DFT results

Within r2SCAN-L, rutile WO2 (P42/mnm) is found to have an average DOS within approximately ±0.4 eV of the Fermi level of 0.288 states/eV per atom. Within AM05, a neutral Zn-on-Zr antisite in ZrZn3 (Pm-3m) (32-atom cell) is found to have an average DOS within approximately ±0.4 eV of the Fermi level of 0.622 states/eV per atom. Within rev-vdW-DF2, Ba5Ga5Sn (P-6m2, #187) ((0001) plane strained biaxially by +2.4%) is found to have an average DOS within approximately ±0.4 eV of the Fermi level of 0.435 states/eV per atom. dititanium carbide (Ti2C) (P-3m1, #164) was studied in r2SCAN+SOC, where its average DOS within approximately ±0.4 eV of the Fermi level equals 0.781 states/eV per atom. Within DFT (r2SCAN), MoCo2Ga (I4/mmm, #139) is found to have an average DOS within approximately ±0.4 eV of the Fermi level of 0.672 states/eV per atom, a spin polarization ratio near the Fermi energy of 33.48 % and a maximum local spin moment of 0.496 μ_B. Within DFT (r2SCAN), Sr2Ca6IrPd (Fm-3m, #225) is found to have an average DOS within approximately ±0.4 eV of the Fermi level of 0.690 states/eV per atom. Y2C2Se (P-1, #2) was studied in DFT-PBEsol, where its average DOS within approximately ±0.4 eV of the Fermi level equals 0.295 states/eV per atom. Within revTPSS, W2Re2S5Te3 (P3m1, #156) ((0001) plane strained biaxially by +2%) is found to have an average DOS within approximately ±0.4 eV of the Fermi level of 0.411 states/eV per atom. Within TM, Sc5HfN6 (C2/m, #12) (-1.5% [100] uniaxial strain) is found to have an average DOS within approximately ±0.4 eV of the Fermi level of 0.122 states/eV per atom. Within hybrid DFT (HSE06), a neutral Sn vacancy (V(Sn)) (site 2 of 3) in Sr2MgGa3Sn4 (C222, #21) (calculated in a cell of 30 atoms) is found to have an average DOS within approximately ±0.4 eV of the Fermi level of 0.301 states/eV per atom. Substitutional As on the N site (As(N)) (next to 5 Ti and 1 Zr) in ZrTi2Nb2N5 (I4mm, #107) (1 out of 25) was studied in DFT (r2SCAN), where its average DOS within approximately ±0.4 eV of the Fermi level equals 0.338 states/eV per atom. Mg3TaNb2Pt6 (Cmmm) was studied in DFT (r2SCAN), where its average DOS within approximately ±0.4 eV of the Fermi level equals 0.384 states/eV per atom, its maximum phonon frequency at Γ (simulation cell) equals 323.9 cm⁻¹ and its formation energy referenced to the P4/mmm phases of MgTaPt2 and MgNbPt2 equals -1.511 meV atom⁻¹. ZrGaSe (P4/nmm, #129) was studied in hybrid DFT (HSE06), where its average DOS within approximately ±0.4 eV of the Fermi level equals 0.360 states/eV per atom. AgAuAl2 (Pm, #6) (3:3 superlattice) was studied in DFT-PBEsol, where its average DOS within approximately ±0.4 eV of the Fermi level equals 0.221 states/eV per atom. A neutral Al-on-Sc antisite defect (Al(Sc)) in ScZnGaAl (Pmmm, #47) (calculated in a cell of 32 atoms) was studied in HISS, where its average DOS within approximately ±0.4 eV of the Fermi level equals 0.269 states/eV per atom. Within DFT (r2SCAN), Pd substituting for Ag (12-fold site) in SrAg5Al7 (Imm2) (10% Pd) is found to have an average DOS within approximately ±0.4 eV of the Fermi level of 0.253 states/eV per atom. Within OFR2, cerium sesquioxide (Ce2O3) (P-3m1, #164) is found to have an average DOS within approximately ±0.4 eV of the Fermi level of 1.247 states/eV per atom, a spin polarization ratio near the Fermi energy of 91.69 % and a maximum local spin moment of 0.891 μ_B. Hf3SnS5Te3 (P3m1, #156) was studied in rev-vdW-DF2, where its average DOS within approximately ±0.4 eV of the Fermi level equals 0.316 states/eV per atom. Hf4AlC2Se (P-6m2, #187) was studied in vdW-DF-cx, where its average DOS within approximately ±0.4 eV of the Fermi level equals 0.250 states/eV per atom. Within vdW-DF3-opt2, substitutional Sn on the As site (Sn(As)) in Sc10Sb3As3 (P-62m, #189) (1 out of 6) is found to have an average DOS within approximately ±0.4 eV of the Fermi level of 0.832 states/eV per atom. TiMoAlC (P6_3mc, #186) was studied in HSE03, where its average DOS within approximately ±0.4 eV of the Fermi level equals 0.355 states/eV per atom. Within TM, a neutral Mg vacancy (V(Mg)) (site 1 of 7) in Mg14NiSn (Amm2, #38) (calculated in a cell of 32 atoms) is found to have an average DOS within approximately ±0.4 eV of the Fermi level of 0.411 states/eV per atom. Pt6Cu8SnPb (P-1) was studied in r2SCAN+rVV10, where its average DOS within approximately ±0.4 eV of the Fermi level equals 0.326 states/eV per atom. Sr2Ru4Si2AsP (Amm2, #38) was studied in MS1, where its average DOS within approximately ±0.4 eV of the Fermi level equals 0.444 states/eV per atom and its formation energy referenced to the I4mm phases of SrRu2SiP and SrRu2SiAs equals -0.231 meV atom⁻¹. Within DFT (r2SCAN), TaTiSi4 (F222, #22) (1:1 superlattice) is found to have an average DOS within approximately ±0.4 eV of the Fermi level of 0.266 states/eV per atom, a G_H of 133.1 GPa, an isotropic Young's modulus in the Voigt–Reuss–Hill (VRH) scheme of 316.6 GPa, a Poisson's ratio (Voigt–Reuss–Hill average) of 0.190, a longitudinal sound speed in the polycrystalline material of 7.230 km/s and a polycrystalline transverse sound velocity of 4.474 km/s. Substitutional As on the P site (As(P)) (3-fold site) in RhNiP (P31m, #157) (1 out of 9) was studied in r2SCAN+SOC, where its average DOS within approximately ±0.4 eV of the Fermi level equals 0.424 states/eV per atom. Pd3Ni3Ag2AuGa6 (R3, #146) was studied in DFT (LDA), where its average DOS within approximately ±0.4 eV of the Fermi level equals 0.468 states/eV per atom. Within DFT-PBEsol, Pd substituting for Cu in VCuGa2 (P4/mmm) (1 in 8) is found to have an average DOS within approximately ±0.4 eV of the Fermi level of 0.459 states/eV per atom. Within hybrid DFT (HSE06), MoNi5Si6 (P4mm, #99) is found to have an average DOS within approximately ±0.4 eV of the Fermi level of 0.251 states/eV per atom. Within DFT-PBEsol, substitutional Al on the Ta site (Al(Ta)) in D022 TaPd3 (1 out of 9) is found to have an average DOS within approximately ±0.4 eV of the Fermi level of 0.398 states/eV per atom. Within HSE12s, a neutral Pt-on-Se antisite defect (Pt(Se)) (site 3 of 4) in TiSnPt2Se8 (C2/m, #12) (calculated in a cell of 24 atoms) is found to have an average DOS within approximately ±0.4 eV of the Fermi level of 0.184 states/eV per atom. Within WC, substitutional Zn on the Mg site (Zn(Mg)) (site 1 of 2) in Mg3Pt12Au (P4/mmm, #123) (1 out of 6) is found to have an average DOS within approximately ±0.4 eV of the Fermi level of 0.813 states/eV per atom.